{"formula": "Cu3Ag3P2S8", "sg": "P1", "case": "sulfur-site chlorine, 1a position (0.4, 0.5, 0.78), optimal growth conditions for forming this defect", "xc": "r²SCAN with HSE06 band edges", "defect formation enthalpy with the Fermi energy at midgap [eV]": 1.25}